Simulation summary

formula  space group  functional  result
TiCu3  Pmmn  HSE06  volume of the conventional unit cell 103.2 Å³; number of atoms in the cell 8
Ti4CoSn  P4/mcc  r²SCAN  volume of the conventional unit cell (Z = 2) 205.4 Å³
FePt  R-3m  PET-OMat-S (machine-learned potential)  volume of the conventional unit cell (hexagonal axes, 6 atoms) 80.22 Å³
B2O3  R-3c  rev-vdW-DF2  volume of the conventional unit cell (hexagonal axes) 299.3 Å³; number of atoms in the cell 30; volume per atom 9.975 Å³
pyrite-type ZnSe2  Pa-3  LDA  volume of the conventional unit cell (Z = 4) 244.7 Å³; volume per atom 20.39 Å³
Sr2Mg2Zn15  R-3m  r²SCAN  volume of the conventional unit cell (hexagonal axes, 57 atoms) 977.5 Å³; volume per atom 17.15 Å³
TbVO2(SeO3)2  P21/m  r²SCAN  volume of the conventional unit cell 627.4 Å³; number of formula units Z 4; volume per atom 13.07 Å³
ordered Hf0.25Zr0.75Si2  C222  PET-MAD-S 1.6 (machine-learned potential)  volume of the conventional unit cell (24 atoms) 395.4 Å³
CsRbSe2  Pmc21  r2SCAN+rVV10  volume of the conventional unit cell 278.2 Å³; number of formula units Z 2
RhCu  Amm2  HSE06  volume of the conventional unit cell 154.7 Å³; number of atoms in the cell 12
HgTlGaSnBr4  Cm  PET-MAD-S 1.6 (machine-learned potential)  volume of the conventional unit cell 521.0 Å³; number of atoms in the cell 16
LiTiZnGa  Pmmm  HSEsol  volume of the conventional unit cell 58.66 Å³; number of formula units Z 1
KYSiS4  P21  r²SCAN  volume of the conventional unit cell 347.6 Å³; number of atoms in the cell 14
Ir3Rh  Pm-3m  PBEsol  volume of the conventional unit cell (4 atoms) 55.69 Å³
Al4BAs3Sb2  R3m  r²SCAN  volume of the conventional unit cell (hexagonal axes) 711.0 Å³; number of formula units Z 3; volume per atom 23.70 Å³
NaSc2HfO2N2  R-3m  r2SCAN+rVV10  volume of the conventional unit cell (hexagonal axes) 275.3 Å³; number of atoms in the cell 24
Bi2Se2Te  Immm  r2SCAN+rVV10  volume of the conventional unit cell 333.6 Å³; number of atoms in the cell 10
Nb2InC (niobium indium carbide)  R-3m  r²SCAN  volume of the conventional unit cell (hexagonal axes) 391.4 Å³; number of atoms in the cell 24
Y3PtNi2  P4/mmm  HSE06  volume of the conventional unit cell (6 atoms) 119.5 Å³
MnV2TeO7  P-1  r²SCAN  volume of the conventional unit cell 285.1 Å³; number of formula units Z 2
NaMgAsO4  I-4  TM  volume of the conventional unit cell (14 atoms) 209.8 Å³; volume per atom 14.98 Å³
SnSi4Ge2C  Pm  PET-OMAD-S (machine-learned potential)  volume of the conventional unit cell 153.9 Å³; number of atoms in the cell 8
rocksalt zinc monoxide  Fm-3m  PBEsol  volume of the conventional unit cell 78.09 Å³; number of formula units Z 4
YHg2  P6/mmm  PBE  volume of the conventional unit cell (3 atoms) 73.26 Å³
NiAl2  Immm  RPBE  volume of the conventional unit cell (6 atoms) 83.00 Å³
Na2Bi2S3Se  Imm2  PBE  volume of the conventional unit cell (16 atoms) 396.4 Å³
HfMn2AsP  P4/mmm  r²SCAN  volume of the conventional unit cell 137.6 Å³; number of atoms in the cell 10
Ba2LiAlO4  P4/mmm  SevenNet-0 (machine-learned potential)  volume of the conventional unit cell 124.5 Å³; number of atoms in the cell 8
BaOs2Ir4P2  P4/mmm  r²SCAN  volume of the conventional unit cell 155.2 Å³; number of formula units Z 1
NaPb2BiCl8  P2/m  r2SCAN+rVV10  volume of the conventional unit cell 358.3 Å³; number of formula units Z 1
hcp rhenium  -  r²SCAN  volume of the conventional unit cell (2 atoms) 29.40 Å³
Pt2CuB  P-3m1  mBEEF  volume of the conventional unit cell (4 atoms) 51.33 Å³